First-principles data

crystal	symmetry	case	method	result
alpha-RuP4	P21/c	at 600 K	DFT (r2SCAN)	phonon frequency below which 50% of the heat is carried 101 cm⁻¹; phonon frequency below which 90% of the heat is carried 214 cm⁻¹
monoclinic NiPTe3	C2/m, monoclinic	-	r2SCAN+rVV10	bulk modulus B 30 GPa